First-principles data

[r2SCAN] ZrRh6Al (P4/mmm): cell volume V (Z = 1) = 115.9 Å³, volume per atom = 14.49 Å³
[r2SCAN+U] TlCu2F4 (C2/c): cell volume V = 414.4 Å³, number of formula units Z = 4
[r2SCAN] Cs14Rb4O7 (P-3): cell volume V = 1274 Å³, number of formula units Z = 1
[PET-OMat-S (machine-learned potential)] Hf3ZrAl4N8 (P-3m1): cell volume V = 167.6 Å³, number of formula units Z = 1
[r2SCAN] SiGe5 (P-4m2): cell volume V (12 atoms) = 267.7 Å³
[SevenNet-l3i5 (machine-learned potential)] Cu2CdSnO4 (P-3m1): cell volume V = 121.4 Å³, number of atoms in the cell = 8, volume per atom = 15.18 Å³
[OFR2] Fe3Al (Fm-3m): cell volume V (Z = 4) = 184.0 Å³, volume per atom = 11.50 Å³
[PET-OMAD-S (machine-learned potential)] TaNbN2 (P-3m1): cell volume V = 83.52 Å³, number of atoms in the cell = 8